PBEsol+DMFT gives Ni2BiSbAs2 (P21) (on the lattice of Pt2BiSbAs2) a γel of 6.726 mJ/(mol K²).